GGA-PBEsol run on Rb2SiH6 in Fm-3m finished: unit-cell volume = 503.8 Å³, number of atoms in the cell = 36
r²SCAN+rVV10 run on intermetallic Ti4NiPd in P4/mmm finished: unit-cell volume (Z = 1) = 90.33 Å³
r²SCAN run on TiGeSi2O8 in P3m1 finished: unit cell volume = 234.1 Å³, number of formula units Z = 1
rev-vdW-DF2 run on SnGe3Te4 in Pm finished: volume of the unit cell = 232.4 Å³, number of formula units Z = 1, volume per atom = 29.04 Å³
r²SCAN run on LiYRuH6 in F-43m finished: volume of the conventional unit cell (36 atoms) = 320.4 Å³
r²SCAN run on intermetallic CoIr2 in P-3m1 finished: cell volume = 39.76 Å³, number of atoms in the cell = 3
r²SCAN+rVV10 run on Hg(NH2)Cl in Pmma finished: unit-cell volume = 149.4 Å³, number of atoms in the cell = 10
GGA-PBE run on intermetallic Re2NiSn in Ama2 finished: unit-cell volume = 246.8 Å³, number of atoms in the cell = 16
r²SCAN+rVV10 run on zinc metaborate (ZnB2O4) in Ibam finished: volume of the unit cell (28 atoms) = 281.7 Å³
r²SCAN+rVV10 run on intermetallic Cs2NaBi in Fm-3m finished: conventional cell volume = 765.1 Å³, number of formula units Z = 4
PBEsol+D3(BJ) run on CH2N4 in P1 finished: unit cell volume (7 atoms) = 70.15 Å³, volume per atom = 10.02 Å³
r²SCAN+U+rVV10 run on cobalt hafnium tin oxide CoHfSnO6 in P321 finished: conventional cell volume (27 atoms) = 294.8 Å³
r²SCAN run on Pb2CGe in P-4m2 finished: volume of the conventional unit cell (4 atoms) = 101.2 Å³, volume per atom = 25.30 Å³
PET-MAD-S 1.6 (machine-learned potential) run on Ba2CdSe2F2 in P-4m2 finished: unit-cell volume (7 atoms) = 175.7 Å³, volume per atom = 25.10 Å³
MS-PBEl run on intermetallic NbAu2 in P6/mmm finished: unit cell volume (Z = 1) = 50.59 Å³
GGA-PBEsol run on Eu2BiSb2 in Immm finished: unit cell volume (10 atoms) = 297.0 Å³
r²SCAN run on sodium lanthanum copper phosphide NaLaCu2P2 in P-3m1 finished: conventional cell volume (Z = 1) = 114.4 Å³
SevenNet-l3i5 (machine-learned potential) run on intermetallic YScAl4 in Pmma finished: conventional cell volume = 231.8 Å³, number of formula units Z = 2, volume per atom = 19.32 Å³
r²SCAN+U run on lead nickel hafnium oxide PbNi2HfO6 in R3 finished: cell volume V (hexagonal axes, Z = 3) = 346.5 Å³
SCAN+rVV10 run on intermetallic AgCu in Pm-3m finished: unit cell volume (Z = 1) = 28.16 Å³, volume per atom = 14.08 Å³
r²SCAN+rVV10 run on dicopper tin trisulfide (Cu2SnS3) in Imm2 finished: volume of the conventional unit cell = 236.6 Å³, number of atoms in the cell = 12
MACE-MPA-0 (machine-learned potential) run on intermetallic Be5Pd in F-43m finished: unit cell volume = 214.3 Å³, number of formula units Z = 4
r²SCAN+rVV10 run on intermetallic Ba3Sn2 in P43212 finished: conventional cell volume = 786.2 Å³, number of formula units Z = 4
GGA-PBEsol run on ZrTi3N2S2 in P3m1 finished: unit-cell volume = 99.82 Å³, number of formula units Z = 1
HSE06+D3(BJ) run on TiSn3S4Se4 in P3m1 finished: unit-cell volume (12 atoms) = 269.5 Å³
optB88-vdW run on hcp Al in P63/mmc finished: unit cell volume = 33.78 Å³, number of atoms in the cell = 2
PBEsol+D3(BJ) run on Be2SbN3 in Cmc21 finished: unit cell volume (24 atoms) = 226.7 Å³
rev-vdW-DF2 run on Th3P4-type La3Se4 finished: cell volume V (Z = 4) = 737.8 Å³, volume per atom = 26.35 Å³
PET-OMat-S (machine-learned potential) run on intermetallic Pt4Au in C2/m finished: volume of the conventional unit cell = 160.0 Å³, number of formula units Z = 2
GGA-PBEsol run on Y4Bi3Te in I4/mmm finished: unit cell volume (Z = 2) = 476.8 Å³
PET-OMat-S+D3(BJ) (machine-learned potential) run on ordered Cd0.75Zn0.25Se in Pmm2 finished: unit-cell volume = 216.5 Å³, number of atoms in the cell = 8
GGA-PBE run on scandium iron antimonide Sc6FeSb2 in P-62m finished: volume of the conventional unit cell = 197.5 Å³, number of formula units Z = 1